At the DFT-r2SCAN level, Zr3As in P4/nmm shows a volume of the conventional unit cell (8 atoms) of 178.0 Å³. According to DFT-r2SCAN, Ba8HfSn7O24 in R-3m has a volume of the conventional unit cell (hexagonal axes) of 1699 Å³ and a number of atoms in the cell of 120. At the r2SCAN+rVV10 level, BaZr(PO4)2 in P-3m1 shows a volume of the conventional unit cell (12 atoms) of 178.9 Å³ and a volume per atom of 14.91 Å³. According to MACE-MPA-0 (machine-learned potential), In2GaYN4 in Pm has a volume of the conventional unit cell (8 atoms) of 123.9 Å³ and a volume per atom of 15.48 Å³. According to DFT-r2SCAN, TiZr2 in I4/mmm has a volume of the conventional unit cell of 129.2 Å³, a number of atoms in the cell of 6 and a volume per atom of 21.54 Å³. At the DFT-r2SCAN level, CdCN2 in R-3m shows a volume of the conventional unit cell (hexagonal axes, 12 atoms) of 158.5 Å³. According to PET-OMAD-S (machine-learned potential), Mo4Ru6CoNi in Cm has a volume of the conventional unit cell (24 atoms) of 324.5 Å³. According to PET-OMAD-S (machine-learned potential), Nb4MoSi3C8 in P3m1 has a volume of the conventional unit cell (16 atoms) of 199.3 Å³. At the DFT-r2SCAN level, ordered Na1.5Li0.5CO3 in C2/m shows a volume of the conventional unit cell (24 atoms) of 249.8 Å³. At the DFT-r2SCAN level, YRhB in C2/c shows a volume of the conventional unit cell (Z = 8) of 385.9 Å³ and a volume per atom of 16.08 Å³. According to DFT-r2SCAN, ordered CaRhGe0.5Si0.5 in P4mm has a volume of the conventional unit cell (6 atoms) of 119.2 Å³. According to DFT-r2SCAN, LiCo6Ge6 in P6/mmm has a volume of the conventional unit cell (13 atoms) of 163.9 Å³.